Simulation summary

With SCAN+rVV10, we obtain for HgZn3Se2Te2 (R3m) a unit cell volume (hexagonal axes) of 636.2 Å³ and a number of atoms in the cell of 24.
Calculations on β-Cl3NY2 with PET-OMAD-S (machine-learned potential) yield a conventional cell volume of 531.1 Å³ and a number of formula units Z of 4.
With r²SCAN+D3(BJ), we obtain for CSeTa2Te (Cm) a conventional cell volume (10 atoms) of 182.5 Å³.
With PET-OMAD-S (machine-learned potential), we obtain for B20 RuSi a volume of the unit cell (Z = 4) of 103.0 Å³.
With HSE06, we obtain for InAlSeS2 (P61) a unit cell volume of 747.0 Å³ and a number of formula units Z of 6.
With rVV10, we obtain for Hf2S4Se4TaV (C2/m) a unit-cell volume (Z = 2) of 542.9 Å³.
Calculations on CaZnNI (R3m) with r²SCAN yield a cell volume V (hexagonal axes, 12 atoms) of 234.2 Å³ and a volume per atom of 19.52 Å³.
Calculations on AsAuBiCl (R3m) with PBE yield a unit cell volume (hexagonal axes) of 334.8 Å³ and a number of atoms in the cell of 12.
With r²SCAN+rVV10, we obtain for TaBO4 (I41/amd) a cell volume V of 211.0 Å³ and a number of formula units Z of 4.
Calculations on In3Ag5O4 (indium silver oxide) (C2/m) with PBE yield a conventional cell volume (Z = 2) of 489.5 Å³ and a volume per atom of 20.40 Å³.
With r²SCAN+rVV10, we obtain for IMoNbTe3 (Pmmn) a unit cell volume (24 atoms) of 642.2 Å³.
With PBEsol, we obtain for SiSn (P-6m2) a cell volume V of 107.3 Å³ and a number of formula units Z of 2.
With SevenNet-l3i5 (machine-learned potential), we obtain for MgHfN2 (P3m1) a unit cell volume of 50.38 Å³ and a number of atoms in the cell of 4.
With r²SCAN, we obtain for Ag2SSe2Si (Cmc2_1) a unit cell volume of 559.1 Å³, a number of formula units Z of 4 and a volume per atom of 23.29 Å³.
With LDA, we obtain for Mo3WS8 (molybdenum tungsten sulfide) (Imm2) a unit cell volume of 405.4 Å³ and a number of formula units Z of 2.
With PBE, we obtain for NbO2F (P4/mmm) a conventional cell volume of 62.20 Å³ and a number of formula units Z of 1.
Calculations on GaBPAs (R3m) with PET-MAD-S 1.6 (machine-learned potential) yield a unit-cell volume (hexagonal axes) of 201.8 Å³, a number of formula units Z of 3 and a volume per atom of 16.82 Å³.
Calculations on zinc-blende AlP with RPBE yield a unit-cell volume of 169.9 Å³ and a number of formula units Z of 4.
With PBEsol, we obtain for Pd5Pt3Se8 (palladium platinum selenide) (P1) a cell volume (16 atoms) of 311.3 Å³.
With HSE06, we obtain for CaTiN2 (I-42d) a unit cell volume of 228.3 Å³ and a number of atoms in the cell of 16.
With GFN1-xTB (tight binding), we obtain for Al3As2P (P6_3mc) a unit cell volume (12 atoms) of 258.1 Å³.
Calculations on the Nb-W compound NbW4 (I4/m) with PET-OMat-S (machine-learned potential) yield a unit cell volume (10 atoms) of 165.3 Å³ and a volume per atom of 16.53 Å³.
With r²SCAN+rVV10, we obtain for AgZn2GaSe4 (silver zinc gallium selenide) (I-42m) a unit cell volume of 374.7 Å³ and a number of formula units Z of 2.
With PBEsol, we obtain for AcVGe3 (actinium vanadium germanide) (P6_3/mmc) a volume of the conventional unit cell of 197.0 Å³ and a number of atoms in the cell of 10.